DFT results

[r2SCAN meta-GGA] ordered Hf0.875Zr0.125O2 (11-3) [P-1]: surface ionization energy = 6.84 eV
[r2SCAN+rVV10] ordered In0.5Ga0.5Se [R3m]: computed Kane energy of the transition across the least direct gap = 2.55 eV
[r2SCAN+rVV10] PtCuZn2 [Fm-3m], (110) surface: surface energy = 1.58 J/m²
[r2SCAN meta-GGA] Ba4YMg5 [P4/mmm]: field gradient Vzz (Y) = 6.20 ×10²¹ V/m², field gradient's asymmetry (Y) = 0.00